{"compound": "In2AlAsSe3", "space_group": "Cm, no. 8", "method": "r2SCAN+rVV10", "magnetic moment [μ_B/atom]": 0.00}
{"compound": "K2VBr2F4", "space_group": "Fmmm, no. 69", "method": "r2SCAN+U", "cell volume per atom [Å³/atom]": 22.4}
{"compound": "CuAl", "space_group": "P21/m", "method": "r2SCAN meta-GGA", "bulk elastic modulus [GPa]": 121}
{"compound": "RbPbTaS4", "space_group": "P21/m", "method": "r2SCAN+rVV10", "electron m* at 6° relative to the a axis [m0]": 1.3, "effective electron mass in the b direction [m0]": 1.8, "effective electron mass at 6° to the ab-plane normal [m0]": 13}
{"compound": "InAl3N2P2", "space_group": "Cmm2, no. 35", "method": "PET-OMAD-S (machine-learned potential)", "bulk elastic modulus [GPa]": 113}
{"compound": "TiVS3", "space_group": "R-3, no. 148", "method": "r2SCAN meta-GGA", "hull distance [meV per atom]": 39, "energy of cohesion [eV per atom]": 5.07, "volumetric mass density [g/cm^3]": 3.66}
{"compound": "K4IrO4", "space_group": "C2/m", "method": "r2SCAN meta-GGA", "mean vibrational wavenumber of the K sublattice [1/cm]": 137, "mean vibrational wavenumber of the Ir sublattice [1/cm]": 149, "mean vibrational wavenumber of the O sublattice [1/cm]": 366}
{"compound": "BaAsF5", "space_group": "P-1", "method": "r2SCAN meta-GGA", "high-frequency dielectric constant": 2.47, "ionic dielectric constant": 8.42, "refractive index (RI)": 1.57, "Δn": 0.082, "reflectivity below the band gap": 0.049, "optical polarizability [Å³ per formula unit]": 8.74}
{"compound": "amorphous Ga0.9Nb0.1O1.6 on GaN", "method": "r2SCAN with hybrid band edges", "remark": "a learned potential made the glass", "valence band offset (VBO, hole barrier) [eV]": 1.406}
{"compound": "Cs2NbNiS4", "space_group": "Fddd, no. 70", "method": "r2SCAN+rVV10", "average electron effective mass [m0]": 16.00}
{"compound": "Ta3TeI7", "space_group": "P63mc, no. 186", "system": "2D sheet, 2 layers", "method": "rVV10", "cleavage energy [J/m²]": 0.40}
{"compound": "P4/mmm NbRu(111) on Pnma LaAsTe(001)", "method": "r2SCAN+rVV10 with HSE06 band edges", "remark": "this method failed a lab check: a barrier's change between two metals on one substrate", "φBn [eV]": 0.03, "φBp [eV]": 0.42}